Compound	Space group	Functional	Imaginary refractive index k of the film at 193 nm	n (film, λ = 193 nm)	Absorber thickness for OD = 3 at λ = 193 nm [nm]
Mn2Ir	Cmcm	r2SCAN, with independent particles	2.08	1.08	54